compound, symmetry, case, functional, result
TiTaMoAl, "P4mm, No. 99", -, PBEsol, lowest optical phonon at the zone centre (negative if imaginary) 136.3 cm⁻¹; resistivity from phonons at 300 K (in the basal plane) 29.85 μΩ cm; resistivity from phonons at 300 K (along c) 31.10 μΩ cm; electron-phonon coupling constant λ 0.261; electrons' mean free path at 300 K 7.735 nm
hexagonal diamond Si, P63/mmc, +1.5% shear strain between [1-100] and [11-20], LAK, lowest optical phonon at the zone centre (negative if imaginary) 100.4 cm⁻¹
In₃BSb₄, "P4̄3m, No. 215", -, LDA, lowest optical phonon at the zone centre (negative if imaginary) 39.77 cm⁻¹
NbRu2Al, P4/mmm, -, PBEsol, lowest optical phonon at the zone centre (negative if imaginary) 156.9 cm⁻¹; resistivity from phonons at 300 K (in the basal plane) 10.48 μΩ cm; resistivity from phonons at 300 K (along c) 29.16 μΩ cm; electron-phonon coupling constant λ 0.272; electrons' mean free path at 300 K 23.07 nm
VZrTi₂N₂, "Amm2, No. 38", -, PET-OMAD-S (machine-learned potential), lowest optical phonon at the zone centre (negative if imaginary) 135.5 cm⁻¹
YRh₃Al, "Pm3̄m, No. 221", -, PET-OMAD-S (machine-learned potential), lowest optical phonon at the zone centre (negative if imaginary) -103.2 cm⁻¹
CoNiCuIn, "F4̄3m, No. 216", -, PET-OMat-S (machine-learned potential), lowest optical phonon at the zone centre (negative if imaginary) 135.2 cm⁻¹
TiCuAl₂, "P4/mmm, No. 123", -, PET-MAD-S 1.6 (machine-learned potential), lowest optical phonon at the zone centre (negative if imaginary) 166.9 cm⁻¹